{"compound": "TiN", "system": "uniaxial strain ∥ [110]: -2.4%", "method": "r2SCAN", "lowest zone-center optical phonon frequency (negative if imaginary) [cm^-1]": 511.5}